[DFT (r2SCAN)] VRhGe (Pnma, No. 62): E_hull = 0.0 meV atom⁻¹, energy of cohesion = 5.19 eV per atom, DOS at EF = 0.77 per eV per atom, band value of the electronic specific heat coefficient = 5.46 mJ/(mol K²), mass per unit volume = 8.59 g/cm³
[DFT (r2SCAN)] PdPt2Zn (P4/mmm, No. 123): E_hull = 24 meV atom⁻¹, energy of cohesion = 4.58 eV per atom, DOS at EF = 0.97 per eV per atom, band value of the electronic specific heat coefficient = 9.16 mJ/(mol K²), mass per unit volume = 15.88 g/cm³, formation energy per atom including spin-orbit coupling = -0.335 eV per atom
[DFT (r2SCAN)] Zr4RhCu (Cmmm, No. 65): E_hull = 15 meV atom⁻¹, energy of cohesion = 5.71 eV per atom, DOS at EF = 0.49 per eV per atom, band value of the electronic specific heat coefficient = 6.90 mJ/(mol K²), mass per unit volume = 7.62 g/cm³
[DFT (r2SCAN)] La2Y2Ge2O (I4/mmm, No. 139): E_hull = 1 meV atom⁻¹, energy of cohesion = 5.41 eV per atom, DOS at EF = 0.42 per eV per atom, band value of the electronic specific heat coefficient = 7.00 mJ/(mol K²), mass per unit volume = 5.97 g/cm³
[DFT (r2SCAN)] ZrNiRhIn (F-43m, No. 216): E_hull = 46 meV atom⁻¹, energy of cohesion = 5.14 eV per atom, DOS at EF = 0.38 per eV per atom, band value of the electronic specific heat coefficient = 3.60 mJ/(mol K²), mass per unit volume = 9.35 g/cm³
[DFT (r2SCAN)] W3Si4 (I4/mmm, No. 139): E_hull = 0.0 meV atom⁻¹, energy of cohesion = 6.35 eV per atom, DOS at EF = 0.15 per eV per atom, band value of the electronic specific heat coefficient = 2.45 mJ/(mol K²), mass per unit volume = 11.46 g/cm³, formation energy per atom including spin-orbit coupling = -0.250 eV per atom
[r2SCAN+rVV10] Pd5IrTe12 (C2/m, No. 12): E_hull = 32 meV atom⁻¹, energy of cohesion = 3.64 eV per atom, DOS at EF = 0.39 per eV per atom, band value of the electronic specific heat coefficient = 16.4 mJ/(mol K²), mass per unit volume = 8.13 g/cm³, formation energy per atom including spin-orbit coupling = -0.315 eV per atom
[DFT (r2SCAN)] MgCuAl (Imma, No. 74): E_hull = 9 meV atom⁻¹, energy of cohesion = 3.27 eV per atom, DOS at EF = 0.20 per eV per atom, band value of the electronic specific heat coefficient = 1.38 mJ/(mol K²), mass per unit volume = 4.09 g/cm³
[DFT (r2SCAN)] V2CrRh5 (Pbam, No. 55): E_hull = 23 meV atom⁻¹, energy of cohesion = 5.35 eV per atom, DOS at EF = 0.53 per eV per atom, band value of the electronic specific heat coefficient = 10.00 mJ/(mol K²), mass per unit volume = 10.29 g/cm³
[DFT (r2SCAN)] Ca6GaSi2 (Immm, No. 71): E_hull = 77 meV atom⁻¹, energy of cohesion = 3.16 eV per atom, DOS at EF = 0.51 per eV per atom, band value of the electronic specific heat coefficient = 10.80 mJ/(mol K²), mass per unit volume = 2.33 g/cm³
[DFT (r2SCAN)] TbNi9In2 (P4/mbm, No. 127): E_hull = 6 meV atom⁻¹, DOS at EF = 0.77 per eV per atom, band value of the electronic specific heat coefficient = 21.7 mJ/(mol K²), mass per unit volume = 9.48 g/cm³, total magnetic moment μ_tot excluding 4f electrons = 0.00 μB per formula unit
[DFT (r2SCAN)] Ag3Ga5 (Imm2, No. 44): E_hull = 98 meV atom⁻¹, energy of cohesion = 2.76 eV per atom, DOS at EF = 0.31 per eV per atom, band value of the electronic specific heat coefficient = 5.84 mJ/(mol K²), mass per unit volume = 7.83 g/cm³
[DFT (r2SCAN)] Mg4Pd3Zn (P4/mmm, No. 123): E_hull = 21 meV atom⁻¹, energy of cohesion = 3.15 eV per atom, DOS at EF = 0.31 per eV per atom, band value of the electronic specific heat coefficient = 5.84 mJ/(mol K²), mass per unit volume = 6.22 g/cm³
[DFT (r2SCAN)] Sr21In8Pb7 (Fm-3m, No. 225): E_hull = 6 meV atom⁻¹, energy of cohesion = 2.78 eV per atom, DOS at EF = 0.67 per eV per atom, band value of the electronic specific heat coefficient = 56.5 mJ/(mol K²), mass per unit volume = 5.16 g/cm³, formation energy per atom including spin-orbit coupling = -0.671 eV per atom
[DFT (r2SCAN)] VAuGa (P4/nmm, No. 129): E_hull = 40 meV atom⁻¹, energy of cohesion = 3.84 eV per atom, DOS at EF = 0.58 per eV per atom, band value of the electronic specific heat coefficient = 4.08 mJ/(mol K²), mass per unit volume = 11.36 g/cm³, formation energy per atom including spin-orbit coupling = -0.204 eV per atom
[DFT (r2SCAN)] ScPd7Si2 (I4/mmm, No. 139): E_hull = 22 meV atom⁻¹, energy of cohesion = 4.98 eV per atom, DOS at EF = 0.27 per eV per atom, band value of the electronic specific heat coefficient = 6.5 mJ/(mol K²), mass per unit volume = 9.10 g/cm³
[DFT (r2SCAN)] Ti6CuZn (P4/mmm, No. 123): E_hull = 74 meV atom⁻¹, energy of cohesion = 4.22 eV per atom, DOS at EF = 1.20 per eV per atom, band value of the electronic specific heat coefficient = 22.64 mJ/(mol K²), mass per unit volume = 5.45 g/cm³
[DFT (r2SCAN)] SrPtAl4 (Cmcm, No. 63): E_hull = 84 meV atom⁻¹, energy of cohesion = 4.26 eV per atom, DOS at EF = 0.28 per eV per atom, band value of the electronic specific heat coefficient = 3.96 mJ/(mol K²), mass per unit volume = 5.45 g/cm³, formation energy per atom including spin-orbit coupling = -0.617 eV per atom
[r2SCAN+rVV10] Na3Eu3GaSb4 (P63mc, No. 186): E_hull = 0.0 meV atom⁻¹, energy of cohesion = 3.13 eV per atom, DOS at EF = 0.10 per eV per atom, band value of the electronic specific heat coefficient = 2.8 mJ/(mol K²), mass per unit volume = 5.31 g/cm³, formation energy per atom including spin-orbit coupling = -0.875 eV per atom
[DFT (r2SCAN)] Zr4Ir2In5 (P2/m, No. 10): E_hull = 31 meV atom⁻¹, energy of cohesion = 5.07 eV per atom, DOS at EF = 0.36 per eV per atom, band value of the electronic specific heat coefficient = 9.3 mJ/(mol K²), mass per unit volume = 9.37 g/cm³, formation energy per atom including spin-orbit coupling = -0.612 eV per atom
[DFT (r2SCAN)] Sc4Ge2Sb (I-42d, No. 122): E_hull = 49 meV atom⁻¹, energy of cohesion = 4.72 eV per atom, DOS at EF = 0.62 per eV per atom, band value of the electronic specific heat coefficient = 10.22 mJ/(mol K²), mass per unit volume = 4.99 g/cm³, formation energy per atom including spin-orbit coupling = -0.943 eV per atom
[DFT (r2SCAN)] Ba3RhZn2 (Pnma, No. 62): E_hull = 28 meV atom⁻¹, energy of cohesion = 2.69 eV per atom, DOS at EF = 0.77 per eV per atom, band value of the electronic specific heat coefficient = 10.92 mJ/(mol K²), mass per unit volume = 5.21 g/cm³
[r2SCAN+rVV10] Ba4Cu (Cmce, No. 64): E_hull = 35 meV atom⁻¹, energy of cohesion = 2.58 eV per atom, DOS at EF = 0.81 per eV per atom, band value of the electronic specific heat coefficient = 9.55 mJ/(mol K²), mass per unit volume = 3.79 g/cm³
[DFT (r2SCAN)] TiTaPt2 (Cmmm): E_hull = 19 meV atom⁻¹, energy of cohesion = 6.83 eV per atom, DOS at EF = 0.50 per eV per atom, band value of the electronic specific heat coefficient = 4.68 mJ/(mol K²), mass per unit volume = 16.3 g/cm³, formation energy per atom including spin-orbit coupling = -0.826 eV per atom
[r2SCAN+rVV10] La4SnAs2S (P2/m, No. 10): E_hull = 69 meV atom⁻¹, energy of cohesion = 5.42 eV per atom, DOS at EF = 0.17 per eV per atom, band value of the electronic specific heat coefficient = 3.28 mJ/(mol K²), mass per unit volume = 5.94 g/cm³, formation energy per atom including spin-orbit coupling = -1.729 eV per atom
[DFT (r2SCAN)] Ba5Au2Ga (I4/mcm, No. 140): E_hull = 29 meV atom⁻¹, energy of cohesion = 3.00 eV per atom, DOS at EF = 0.81 per eV per atom, band value of the electronic specific heat coefficient = 15.20 mJ/(mol K²), mass per unit volume = 6.16 g/cm³, formation energy per atom including spin-orbit coupling = -0.520 eV per atom
[DFT (r2SCAN)] Ti6Co5Ir (Immm, No. 71): E_hull = 0.0 meV atom⁻¹, energy of cohesion = 5.43 eV per atom, DOS at EF = 0.61 per eV per atom, band value of the electronic specific heat coefficient = 17.3 mJ/(mol K²), mass per unit volume = 7.84 g/cm³, formation energy per atom including spin-orbit coupling = -0.521 eV per atom
[DFT (r2SCAN)] Fe14GaSi (P4/mmm): E_hull = 64 meV atom⁻¹, energy of cohesion = 4.59 eV per atom, DOS at EF = 0.49 per eV per atom, band value of the electronic specific heat coefficient = 18.4 mJ/(mol K²), mass per unit volume = 7.63 g/cm³
[DFT (r2SCAN)] Ti2FeIr (Fm-3m): E_hull = 0.0 meV atom⁻¹, energy of cohesion = 5.96 eV per atom, DOS at EF = 0.48 per eV per atom, band value of the electronic specific heat coefficient = 4.48 mJ/(mol K²), mass per unit volume = 10.03 g/cm³, formation energy per atom including spin-orbit coupling = -0.671 eV per atom
[r2SCAN+rVV10] K3PaPu2Te6 (C2/m): E_hull = 0.0 meV atom⁻¹, energy of cohesion = 4.05 eV per atom, DOS at EF = 0.78 per eV per atom, band value of the electronic specific heat coefficient = 22.1 mJ/(mol K²), mass per unit volume = 6.05 g/cm³, formation energy per atom including spin-orbit coupling = -1.350 eV per atom
[DFT (r2SCAN)] MgPtAu2 (I-4m2, No. 119): E_hull = 45 meV atom⁻¹, energy of cohesion = 4.03 eV per atom, DOS at EF = 0.23 per eV per atom, band value of the electronic specific heat coefficient = 2.16 mJ/(mol K²), mass per unit volume = 15.4 g/cm³, formation energy per atom including spin-orbit coupling = -0.469 eV per atom
[DFT (r2SCAN)] Mg4Pd3Pt (R-3m): E_hull = 1 meV atom⁻¹, energy of cohesion = 3.88 eV per atom, DOS at EF = 0.36 per eV per atom, band value of the electronic specific heat coefficient = 6.80 mJ/(mol K²), mass per unit volume = 8.13 g/cm³, formation energy per atom including spin-orbit coupling = -0.759 eV per atom